DFT results

| Crystal | Symmetry | Case | Theory | Result |
|---|---|---|---|---|
| GaZn2Ca3 | P-3m1, trigonal | biaxially strained by +0.5% in the (10-10) plane | MACE-MPA-0 (machine-learned potential) | strain energy per atom 0.276 meV/atom; mean biaxial stress (tension positive) 0.352 GPa |
| LaLi2AgP2 | P-3m1, trigonal | +1.5% strain applied along the [0001] axis | PBEsol+D3(BJ) | strain energy per atom 1.694 meV/atom; stress along the uniaxial loading direction (positive for tension) 2.086 GPa |